At the DD-RSH-CAM level, Tm on Ag's site in Ag2O3 (space group Fdd2) (remark: 4f levels left out) shows a (2+/+) thermodynamic transition level above the valence band edge of 1.03 eV, a (2+/+) thermodynamic transition level below the conduction band edge of 0.91 eV, a (+/0) thermodynamic transition level above the valence band edge of 1.40 eV and a (+/0) thermodynamic transition level below the conduction band edge of 0.54 eV.
At the DD-RSH-CAM level, the oxygen self-interstitial (O_{i}) in Y6SeO12 (space group R-3, #148) (remark: further charges may be stable) shows a (+/0) thermodynamic transition level above the valence band edge of 1.49 eV, a (+/0) thermodynamic transition level below the conduction band edge of 3.94 eV, a (0/2-) thermodynamic transition level above the valence band edge of 3.20 eV and a (0/2-) thermodynamic transition level below the conduction band edge of 2.22 eV.
According to hybrid DFT (HSE06), hydrogen replacing oxygen (H_{O}) in a-Sc40O60 (at.%) (site average) (remark: this method failed its lab check; a learned potential made the glass) has a (+/0) thermodynamic transition level above the valence band edge of 4.84 eV, a (+/0) thermodynamic transition level below the conduction band edge of 0.65 eV, a (0/-) thermodynamic transition level above the valence band edge of 4.85 eV, a (0/-) thermodynamic transition level below the conduction band edge of 0.64 eV, a (+/-) thermodynamic transition level above the valence band edge of 4.84 eV and a (+/-) thermodynamic transition level below the conduction band edge of 0.64 eV.
At the hybrid DFT (HSE06) level, Cr on Ga's site in GaTeCl (space group Pnnm) shows a (0/-) thermodynamic transition level above the valence band edge of 1.40 eV, a (0/-) thermodynamic transition level below the conduction band edge of 1.62 eV, a (-/3-) thermodynamic transition level above the valence band edge of 2.85 eV and a (-/3-) thermodynamic transition level below the conduction band edge of 0.18 eV.
At the hybrid DFT (HSE06) level, F on O's site in HfSiO4 (space group I41/amd) shows a (+/-) thermodynamic transition level above the valence band edge of 5.43 eV and a (+/-) thermodynamic transition level below the conduction band edge of 1.81 eV.
According to hybrid DFT (HSE06), a vacant sulfur site (Va_{S}) in HgBeS2 (mercury beryllium sulfide) (space group I-42d, #122) has a (2+/0) thermodynamic transition level above the valence band edge of 1.14 eV and a (2+/0) thermodynamic transition level below the conduction band edge of 1.36 eV.
At the hybrid DFT (HSE06) level, sulfur replacing oxygen (S_{O}) in monoclinic yttrium oxide (space group C2/m, #12) (at (0, 0, 0), Wyckoff 2a) (remark: further charges may be stable) shows a (4+/0) thermodynamic transition level above the valence band edge of 1.03 eV, a (4+/0) thermodynamic transition level below the conduction band edge of 4.57 eV, a (0/-) thermodynamic transition level above the valence band edge of 5.39 eV, a (0/-) thermodynamic transition level below the conduction band edge of 0.22 eV, a (-/2-) thermodynamic transition level above the valence band edge of 5.46 eV and a (-/2-) thermodynamic transition level below the conduction band edge of 0.14 eV.
At the PBE0 level, La on Hf's site in monoclinic HfO2 (space group P21/c) (remark: the host may rearrange around La_Hf(+1); the host may rearrange around La_Hf(+2)) shows a (2+/+) thermodynamic transition level above the valence band edge of 0.59 eV.